NaLaSe2 in I41/amd by r²SCAN → net magnetic moment per formula unit 0.00 μB
Ga2SbAs in I-42d by HSE06+D3 → net magnetic moment per formula unit 0.00 μB
La6ZnIn in P4/mmm by r²SCAN+rVV10 → net magnetic moment per formula unit 0.00 μB
MnF2 in P-1 by r²SCAN+U → net magnetic moment per formula unit 3.3 μB